{"compound": "Mg5Hf", "space_group": "P4/mmm", "method": "DFT-r2SCAN", "bulk modulus [GPa]": 49}
{"compound": "ScRu3Be2Al6", "space_group": "P6/mmm", "method": "DFT-r2SCAN", "bulk modulus [GPa]": 152}
{"compound": "Be2Sc3O2N3", "space_group": "Cmc21", "method": "DFT-r2SCAN", "bulk modulus [GPa]": 201}
{"compound": "Ti2N2O", "space_group": "I4/mmm", "method": "DFT (LDA)", "bulk modulus [GPa]": 190}
{"compound": "Mg2PbSnSe4", "space_group": "P2/m", "method": "DFT-PBEsol", "bulk modulus [GPa]": 59}
{"compound": "La2YPd4Ge3", "space_group": "P-4m2", "method": "DFT-r2SCAN", "bulk modulus [GPa]": 99}
{"compound": "W2NiP3", "space_group": "C2/m", "method": "DFT-r2SCAN", "bulk modulus [GPa]": 216}
{"compound": "Ba6Ge2NF", "space_group": "Fm-3m", "method": "r2SCAN+rVV10", "bulk modulus [GPa]": 38}